formula, symmetry, theory, remark, density of states within about 0.4 eV of the Fermi level [states/eV per atom]
C10H6F2AuI4N2, P-1, r²SCAN+D3(BJ), "doubtful: the average over energy may be far from the value at the Fermi level itself, and can even change the other way", 0.109